DFT results

P42/mnm IrO2(100) on Pnma Ru2Si(010) by r2SCAN+rVV10 -> work of separation 3.34 J/m², shortest distance across 1.68 Å, contact potential 1.16 eV
MgNi2 (No. 227) by r2SCAN meta-GGA -> density of states within about 0.4 eV of the Fermi level 0.859 states/eV per atom
CsRbZn2P2 (No. 164) by PET-OMat-S (machine-learned potential) -> lowest optical phonon at the zone centre (negative if imaginary) 39.12 cm⁻¹
BaAgAuGeS4 (C2) by r2SCAN+rVV10 -> energy above hull 10 meV/atom, cohesive energy 4.09 eV/atom, density 5.56 g/cm³, formation energy with spin-orbit coupling -0.888 eV/atom
ScTaC(100) (No. 216) by r2SCAN meta-GGA -> work function 3.24 eV
CoNi3Pd2 (No. 10) by r2SCAN meta-GGA -> computed band gap 0.00 eV
Rb2PbZnCl6 (No. 148) by r2SCAN+rVV10 -> mean electron effective mass 0.42 m_e
Hf2IrAl8 (P4/mmm) by r2SCAN meta-GGA -> bulk modulus 123 GPa